Calculated properties

1. trigonal Ac$_2$F$_2$SSe [P-3m1, No. 164]: r²SCAN Bader partial charge averaged over Ac sites 2.24 e, Bader partial charge averaged over Se sites -1.35 e, Bader partial charge averaged over S sites -1.40 e, Bader partial charge averaged over F sites -0.86 e
2. orthorhombic In$_5$Ir$_2$Sr [Immm, No. 71]: r²SCAN ratio of absorption cross-section to particle volume for a small sphere suspended in water at wavelengths of 400 to 700 nm 21 μm²/μm³, ratio of absorption cross-section to particle volume for a small sphere suspended in water at wavelengths of 700 to 1350 nm 6.1 μm²/μm³